Calculated properties

ZnInGeAs3 in Cm; r2SCAN+rVV10; visible light transmittance of a film 10 nm thick: 37 %; plasmonic quality factor −ε1/ε2 at 633 nm: 0.00; reflectivity at 633 nm: 38 %; variation of reflectance R with polarisation at 633 nm: 6 points